Computed values

ZrMo2B2 (P4/mbm) | DFT (r2SCAN) | energy of formation -0.44 eV/atom
ordered CdTe0.5Se0.25S0.25 (I-42m), F_Te center | hybrid DFT (HSE06) (remark: further charges may be stable) | transition level above valence band (+1/-1) 1.33 eV | transition level below conduction band (+1/-1) 0.05 eV
K4ZrTe4 (P42/nmc), at 300 K | r²SCAN+rVV10 | lattice thermal conductivity 0.51 W/(m K) | isotopically pure lattice thermal conductivity 0.51 W/(m K) | lattice thermal conductivity in 100 nm grains 0.39 W/(m K) | lattice thermal diffusivity 0.52 mm²/s | isochoric heat capacity 0.98 MJ/(m³ K) | heat capacity weighted anharmonic linewidth percent of frequency 5.3
La2Rh (Pnnm) | BLYP | energy of formation -0.71 eV/atom
Ta2Nb5Ni6 (R-3m) | DFT (r2SCAN) | states at Fermi level with spin-orbit coupling 1.02 per eV per atom | cohesive energy with spin-orbit coupling 5.93 eV/atom
Sr2Au6Si (Fm-3m) | DFT (r2SCAN) | reflectance (450 nm) 67 % | reflectance (550 nm) 59 % | reflectance (633 nm) 50 % | reflectance (650 nm) 47 %
Mg3Cd2ZnTe6 (P-4m2) | HSEsol | mean electron mass 0.14 m_e
Na3Ca2US6 (C2/m) | hybrid DFT (HSE06) | computed band gap 3.01 eV
LiRh4In3 (I4/mmm) | DFT (r2SCAN) | mean interband ε2 from 800 to 2500 nm 19
Mg3Y4Ru2 (P2/m) | AM05 | density of states within about 0.2 eV of the Fermi level 0.797 states/eV per atom
Y2MgAu3 (P-3m1) | DFT (r2SCAN) | states at the Fermi level 0.49 per eV per atom
monoclinic CuNb2O6(001) slab, top layer O, then 2 O | DFT (r2SCAN) | moment within spheres of topmost atoms (Cu) 0.65 μB
ordered Mg0.5Cd0.5SiP2 (I-4), neutral V_Cd center | DFT (r2SCAN) | change of the net moment by a vacancy 2 μB
Mn2OsC6As6 (P-31m) | hybrid DFT (HSE06) | energy of formation 1.18 eV/atom
Ca2PdAu3 (Pmm2) | DFT (r2SCAN) | colour CIELAB (L*) 70 | colour CIELAB (a*) 4 | colour CIELAB (b*) -2 | colour CIELAB (C*) 4
NaCuO2 (C2/m) | r²SCAN+SOC (remark: The undoped crystal's own electrons and holes change the coefficient by 10 μV/K or more up to 10¹⁸ per cm³ at 600 K and up to 10¹⁹ at 900 K, and the second set's often at heavier doping and lower temperature too. Those values, of which some even have their sign reversed, hang on the gap, and on giving electrons and holes the same relaxation time. r2SCAN usually makes a gap too narrow. HSE06 gives these bands a gap of 2.52 eV) | undoped conductivity over relaxation time (600 K) 0.0051 ×10¹⁸ per Ω m s | undoped conductivity over relaxation time (900 K) 0.15 ×10¹⁸ per Ω m s